Formula	Symmetry	System	Theory	Remark	Result
zirconium(IV) oxide (ZrO$_{2}$)	P4$_{2}$/nmc	Pt interstitial, under the most favorable growth conditions for the defect	r2SCAN with HSE06 band edges	further charges may be stable	energy of formation for net charge +5 with the electron chemical potential at the VBM -6.32 eV; energy of formation for net charge +4 with the electron chemical potential at the VBM -5.07 eV; energy of formation for net charge +3 with the electron chemical potential at the VBM -2.24 eV; energy of formation for net charge +2 with the electron chemical potential at the VBM 0.00 eV; energy of formation for net charge +1 with the electron chemical potential at the VBM 3.79 eV; energy of formation for net charge 0 with the electron chemical potential at the VBM 6.80 eV
Sr4PtAs2	I-42d	temperature: 300	Boltzmann equation in r2SCAN+rVV10	-	direction-averaged lattice contribution to the thermal conductivity at room temperature from Boltzmann transport theory at the r2SCAN level 1.20 W/(m K); worst-direction phonon thermal conductivity k$_{ph}$ at room temperature (Boltzmann transport, r2SCAN) 1.12 W/(m K); κ$_{L}$ anisotropy (max/min) at room temperature from the r²SCAN phonon BTE 1.20; average phonon linewidth-to-frequency ratio at room temperature from the Boltzmann transport equation with r2SCAN 2.13 %; wave-like tunneling fraction of the lattice thermal conductivity at room temperature from the Boltzmann transport equation with r2SCAN 18.28 %
pyrochlore bismuth iridate	-	-	r2SCAN meta-GGA	-	EFG asymmetry parameter η at the Bi site 0.00
amorphous Sn$_{17.2}$In$_{10.1}$Al$_{6}$Zn$_{4.1}$O$_{62.6}$	-	-	r2SCAN+rVV10	a learned potential made the glass; this method failed its lab check; its conductivities tend to be low	k$_{AF}$ (T = 600 K) 0.941 W/(m K)
STe$_{2}$Zn$_{3}$	Cc	-	r2SCAN+rVV10	-	E$_{form}$ -0.65 eV atom⁻¹
S$_{4}$SeTe$_{2}$Y$_{4}$	C2/m	free holes	r2SCAN+SOC	-	peak thermoelectric power factor per relaxation time at room temperature 9.4 ×10¹⁰ W/(m K² s); peak thermoelectric power factor per relaxation time at 600 K 12 ×10¹⁰ W/(m K² s); peak thermoelectric power factor per relaxation time at 900 K 10 ×10¹⁰ W/(m K² s)
strontium zirconium trioxide (SrZrO$_{3}$)	Pnma	Pr-for-Sr substitution, under the most favorable growth conditions for the defect	r2SCAN with HSE06 band edges	further charges may be stable	energy of formation for net charge +1 with the electron chemical potential at the VBM -4.70 eV; energy of formation for net charge 0 with the electron chemical potential at the VBM 0.60 eV
PdRuSi$_{2}$Y	I-4m2	-	r2SCAN meta-GGA	-	resistivity × MFP, worst axis 18.5 ×10⁻¹⁶ Ω m²
Au$_{3}$Bi$_{2}$Sn$_{2}$	C2/m	-	r2SCAN+rVV10	-	electric field gradient V$_{zz}$ at Sn 9.96 ×10²¹ V/m²; EFG asymmetry parameter η at the Sn site 0.07; electric field gradient V$_{zz}$ at Bi 14.2 ×10²¹ V/m²; EFG asymmetry parameter η at the Bi site 0.46; absolute value of eQV_zz/h at the bismuth nucleus 145 MHz; highest Bi NQR frequency 23.7 MHz
In2GeS	Pna21	temperature: 900, bands: hse06, carriers: holes, doping: 19	strained cells' stresses (r2SCAN)	-	longitudinal elastic stiffness given to AMSET 82 GPa
LaLuTa2O8	C2	-	r2SCAN+rVV10	-	direction-averaged hole mass m$_{h}$ (harmonic mean) 1.931 m_e; enthalpy of mixing ΔH$_{mix}$ from the C2/c end members LuTaO$_{4}$ and LaTaO$_{4}$ 23.52 meV/atom
CRuSc$_{2}$Zn	P4/mmm	-	r2SCAN meta-GGA	-	modulus of rigidity (G) 81.8 GPa; Young's modulus 205 GPa; ν 0.25; crystal density 5.61 g/cm³; B 132 GPa; elastic anisotropy (universal index) 1.3
calcium magnesium silicide (CaMgSi)	Pnma	-	HSE06 hybrid DFT	-	θ$_{D}$ 510 K
MoPRh	Pnma	-	r2SCAN meta-GGA	-	TCR at room temperature 0.38 % per K; 77 K resistivity 7.4 μΩ-cm; resistivity of a 8 nm nanowire along the most favorable of the three axes at room temperature 54 μΩ-cm; electronic mean free path λ at room temperature weighted by contribution to the current 5.4 nm; Drude scattering time τ at room temperature 15 fs; electronic thermal conductivity from the Wiedemann–Franz law at room temperature 12 W/(m K)
CGeO$_{7}$Y$_{2}$	P-1	free holes	r2SCAN+SOC	The holes are so heavy that they may hop rather than move in bands, which the calculation assumes	thermopower S with 1e+18 carriers/cm³ at room temperature 755 uV/K; thermopower S with 1e+19 carriers/cm³ at room temperature 556 uV/K; thermopower S with 1e+20 carriers/cm³ at room temperature 358 uV/K; thermopower S with 1e+21 carriers/cm³ at room temperature 158 uV/K
AgZn2GaS4	I-42m	holes	HSE06+SOC	-	thermopower S with 1e+18 carriers/cm³ at room temperature 608 uV/K; thermopower S with 1e+19 carriers/cm³ at room temperature 411 uV/K; thermopower S with 1e+20 carriers/cm³ at room temperature 229 uV/K; thermopower S with 1e+21 carriers/cm³ at room temperature 89 uV/K
GeHfTi	I4/mmm	-	r2SCAN meta-GGA	-	density of states at the Fermi energy 0.52 per eV per atom
GaSnZn$_{5}$	P4/mmm	-	r2SCAN meta-GGA	-	crystal density 6.895 g/cm³; mean nearest-neighbour distance 2.671 angstrom; unit-cell parameter a 4.092 angstrom; lattice constant c 7.412 angstrom; d$_{avg}$ (Zn site to first-shell neighbours) 2.921 angstrom
O$_{3}$VZn	Pnma	-	r2SCAN+U	-	modulus of rigidity (G) 106 GPa; Young's modulus 272 GPa; ν 0.29; crystal density 5.66 g/cm³; B 209 GPa; elastic anisotropy (universal index) 0.22
V2Os	P-3m1	-	PET-OMat-S (machine-learned potential)	-	softest optical mode frequency at q = 0 (negative if unstable) 157.0 cm-1
Ca2CuPo4O10Cl2	P-1	-	r2SCAN+U	-	occupation n_2p per O atom 5.0; O 2p-band center vs. VBM (occupied states) -2.35 eV
trisodium arsenide (Na$_{3}$As)	P6$_{3}$/mmc	negative charge carriers (e⁻)	r2SCAN+SOC	The undoped crystal's own electrons and holes change the coefficient by 10 μV/K or more up to 10¹⁸ per cm³ at 900 K, and the second set's often at heavier doping and lower temperature too. Those values hang on the gap, and on giving electrons and holes the same relaxation time. r2SCAN usually makes a gap too narrow. HSE06 gives these bands a gap of 0.66 eV	peak thermoelectric power factor per relaxation time at room temperature 1.2 ×10¹⁰ W/(m K² s); peak thermoelectric power factor per relaxation time at 600 K 3.4 ×10¹⁰ W/(m K² s); peak thermoelectric power factor per relaxation time at 900 K 6.2 ×10¹⁰ W/(m K² s)
FrVS3	P-1	-	r2SCAN+rVV10	-	effective mass of electrons 6.00 m_e
film of monoclinic Nb$_{2}$Se$_{3}$(10-1) on cubic TaRuSb(110)	-	-	r2SCAN+rVV10 with HSE06 band edges	this method failed a lab check: a barrier's change between two metals on one substrate	E$_{c}$ − E$_{F}$ at the interface 0.73 eV; E$_{F}$ − E$_{v}$ at the interface 0.52 eV
cadmium diarsenide (CdAs$_{2}$)	P2$_{1}$/c	-	r2SCAN+rVV10 shifted to the HSE06 gap	-	computed absorption onset energy minus bandgap 0.03 eV; direct-transition absorption onset at α = 10 × 10⁴ cm⁻¹ 2.02 eV; direct optical absorption coefficient α at λ = 589 nm 12 per μm; ideal solar cell efficiency η (thickness L = 0.5 μm, direct absorption) 19.4 %
rhombohedral KYS$_{2}$(0001)/InSe(0001) [P-6m2] junction	-	-	r2SCAN+rVV10 with HSE06 band edges	-	valence band step from InSe to KYS$_{2}$ 1.10 eV; conduction band step from InSe to KYS$_{2}$ 3.25 eV
InMg$_{3}$Y$_{4}$	R-3m	-	r2SCAN meta-GGA	-	plasma frequency 2.8 eV; RMS Fermi speed 0.30 ×10⁶ m/s; logarithmic average phonon frequency ω$_{log}$ 13 meV; ħω̄_2 17 meV; product λ⟨ω²⟩ of electron-phonon coupling strength and mean-square phonon energy 86 meV²; energy below which phonons contribute 50% of the EPC constant λ 13 meV
AgGaS$_{3}$Zn	Cm	-	phonons at Γ and the response to a field (r2SCAN)	-	static dielectric constant ε$_{s}$ (AMSET input) 9.0; effective phonon energy for polar optical scattering 38 meV
O$_{6}$TaW	Fm-3m	-	r2SCAN meta-GGA	-	log-log slope of magnetic moment versus volume 0.58; B 228 GPa
YCuSe2	P2/m	interstitial Se, in the growth that favours it most	r2SCAN with HSE06 band edges	further charges may be stable	formation energy (E$_{F}$ = E$_{g}$/2) 2.49 eV
Fe$_{3}$La	R-3m	-	r2SCAN meta-GGA	-	E$_{form}$ 0.16 eV atom⁻¹
ZrHf2SiC4	R3m	-	optPBE-vdW	-	electronic DOS in a window of about ±0.2 eV centered on the Fermi energy 0.157 states/eV per atom